Computed values

Compound  Symmetry  Method  Result
Ag₂Pd₅Sb  I4/mmm, no. 139  r2SCAN meta-GGA  4d-projected local density of states at the Fermi level per eV per palladium atom 0.37; 4d-projected local density of states at the Fermi level per eV per silver atom 0.069; 5s-projected local density of states at the Fermi level per eV per antimony atom 0.051; 5p-projected local density of states at the Fermi level per eV per antimony atom 0.60
AuLaPd₂  Pmma, no. 51  r2SCAN meta-GGA  5d-projected local density of states at the Fermi level per eV per lanthanum atom 0.38; 4f-projected local density of states at the Fermi level per eV per lanthanum atom 0.046; 4d-projected local density of states at the Fermi level per eV per palladium atom 0.098; 5d-projected local density of states at the Fermi level per eV per gold atom 0.037
As₂HfTi  P3̄m1, no. 164  r2SCAN meta-GGA  5d-projected local density of states at the Fermi level per eV per hafnium atom 0.48; 3d-projected local density of states at the Fermi level per eV per titanium atom 0.87; 4s-projected local density of states at the Fermi level per eV per arsenic atom 0.004; 4p-projected local density of states at the Fermi level per eV per arsenic atom 0.048
In₄MgPt  Cmcm, no. 63  r2SCAN meta-GGA  5d-projected local density of states at the Fermi level per eV per platinum atom 0.12; 5s-projected local density of states at the Fermi level per eV per indium atom 0.069; 5p-projected local density of states at the Fermi level per eV per indium atom 0.26
MgPt₂RhY₃Zn₂  Amm2, no. 38  r2SCAN meta-GGA  4d-projected local density of states at the Fermi level per eV per yttrium atom 0.73; 4d-projected local density of states at the Fermi level per eV per rhodium atom 0.35; 5d-projected local density of states at the Fermi level per eV per platinum atom 0.12; 3d-projected local density of states at the Fermi level per eV per zinc atom 0.006
PaPuSe₄Tl₂  P2/m, no. 10  r2SCAN+rVV10  6s-projected local density of states at the Fermi level per eV per thallium atom 0.001; 6p-projected local density of states at the Fermi level per eV per thallium atom 0.024; 6d-projected local density of states at the Fermi level per eV per protactinium atom 0.32; 5f-projected local density of states at the Fermi level per eV per protactinium atom 0.93; 6d-projected local density of states at the Fermi level per eV per plutonium atom 0.13; 5f-projected local density of states at the Fermi level per eV per plutonium atom 1.10
Au₂Co₂La₅  P1̄, no. 2  r2SCAN meta-GGA  5d-projected local density of states at the Fermi level per eV per lanthanum atom 0.78; 4f-projected local density of states at the Fermi level per eV per lanthanum atom 0.091; 3d-projected local density of states at the Fermi level per eV per cobalt atom 0.48; 5d-projected local density of states at the Fermi level per eV per gold atom 0.048
Y3Zn2Al9  Immm  r2SCAN meta-GGA  4d-projected local density of states at the Fermi level per eV per yttrium atom 0.47; 3d-projected local density of states at the Fermi level per eV per zinc atom 0.013; 3p-projected local density of states at the Fermi level per eV per aluminum atom 0.18